Computed values

1. Cd1 Cu2 S4 Si1 in I-42m, tetragonal: r2SCAN (remark: signs depend on the cell's orientation) electrons' part of the Pockels coefficient (r41) 0.37 pm/V, electrons' part of the Pockels coefficient (r63) 0.37 pm/V
2. Na3 O1 P1 S3 in Cmc21, orthorhombic: r2SCAN (remark: signs depend on the cell's orientation) electrons' part of the Pockels coefficient (r51) -1.03 pm/V, electrons' part of the Pockels coefficient (r42) -0.50 pm/V, electrons' part of the Pockels coefficient (r13) -0.86 pm/V, electrons' part of the Pockels coefficient (r23) -0.43 pm/V, electrons' part of the Pockels coefficient (r33) 0.34 pm/V